DFT results

| crystal | space group | theory | volume [Å³ per atom] |
|---|---|---|---|
| Li$_3$Pd$_2$Sn | Fddd, orthorhombic | r²SCAN | 15.3 |
| LaMgCu | C2/m | r²SCAN | 24.6 |